DFT results

crystal & symmetry & system & functional & remark & result \\
\hline
Sc3Ni4Ge2Si2 & Immm & neutral Ge-on-Si antisite, 33-atom cell & r²SCAN+rVV10 & - & density of states within about 0.4 eV of the Fermi level 0.474 states/eV per atom \\
Nd11Ni4In9 & Cmmm & - & r2SCAN & - & mean Bader charge (Nd) 1.24 e; mean Bader charge (Ni) -1.17 e; mean Bader charge (In) -0.99 e \\
orthorhombic Mo$_{2}$RhPt$_{5}$ & Amm2, orthorhombic & - & r2SCAN & - & interband ε2 (3 eV) 28; interband ε2 (5 eV) 8.0 \\
CsRbGeBr3Cl & I4mm & - & HISS & - & electron effective mass 0.23 m_e \\
tetragonal Rb$_{2}$BaPa$_{2}$S$_{7}$ & I4/mmm, tetragonal & - & r²SCAN+rVV10 & - & field gradient Vzz (Rb) -0.81 ×10²¹ V/m²; field gradient's asymmetry (Rb) 0.00; quadrupole coupling size (Rb) 2.61 MHz; highest NQR line (Rb) 1.31 MHz; field gradient Vzz (Ba) -0.23 ×10²¹ V/m²; field gradient's asymmetry (Ba) 0.00 \\
tetragonal Ta$_{4}$Nb$_{7}$Mo & I4/mmm, tetragonal & - & SevenNet-0 (machine-learned potential) & - & shear modulus (Hill average) 12.02 GPa; Young's modulus (Hill average) 35.33 GPa; highest zone-centre vibration of the computed cell 164.9 cm⁻¹; energy of mixing from TaMo2 and TaNb2 in the P4/mmm structure -28.46 meV/atom; Poisson's ratio (Hill average) 0.470; longitudinal speed of sound in a polycrystal 4.317 km/s \\
monoclinic La$_{3}$RhSi$_{3}$ & C2/m, monoclinic & - & r2SCAN & - & largest spin moment within a sphere 0.15 μB \\
monoclinic Ce$_{2}$Re$_{2}$Si$_{2}$C & C2/m, monoclinic & - & r2SCAN & - & calculated band gap 0.00 eV \\
monoclinic Na$_{3}$MnNp$_{2}$Se$_{6}$ & C2/m, monoclinic & - & r²SCAN+rVV10 & - & magnetisation 0.47 T \\
tetragonal Ba$_{2}$Zn$_{2}$As$_{2}$O & I4/mmm, tetragonal & - & HSE06 & - & volume 23.4 Å³/atom \\
amorphous B-Si (42 at.% Si, balance B, 2.279 g/cm3) & - & - & r²SCAN+rVV10 & a learned potential made the glass & pressure -4.5 GPa \\
cubic Mo$_{3}$Zn$_{2}$AlN & Fd-3m, cubic & - & r2SCAN & - & density 8.51 g/cm³; cohesive energy 4.32 eV/atom; states at Fermi level 0.186 per eV per atom \\
triclinic C$_{16}$H$_{8}$N$_{2}$ & P-1, triclinic & - & r²SCAN+rVV10 & - & electron density of states mass 2.8 m_e; effective density of conduction states at 300 K 1.2e+20 per cm³; distance to the next conduction band 2.02 eV; hole mass 4.0 m_e; hole density of states mass 3.5 m_e; effective density of valence states at 300 K 1.7e+20 per cm³ \\
cubic Cs$_{2}$AgCrI$_{6}$ & Fm-3m, cubic & - & HSE06 & - & calculated band gap 1.16 eV \\
orthorhombic Dy$_{2}$TiO$_{5}$ & - & for T = 600 K & r2SCAN & - & lattice thermal conductivity 3.9 W/(m K); isotopically pure lattice thermal conductivity 3.9 W/(m K); lattice thermal conductivity in 100 nm grains 2.9 W/(m K); lattice thermal diffusivity 1.4 mm²/s; isochoric heat capacity 2.88 MJ/(m³ K); heat capacity weighted anharmonic linewidth percent of frequency 4.6 \\
orthorhombic Co$_{2}$AuZn$_{3}$ & Cmmm, orthorhombic & - & r2SCAN & - & mean Bader basin volume (Co) 12.6 Å³; mean Bader basin volume (Au) 19.3 Å³; mean Bader basin volume (Zn) 11.9 Å³ \\